First-principles data

r2SCAN meta-GGA gives Co2GaGe (space group Fm-3m) a μ_Co of 0.83 Bohr magnetons.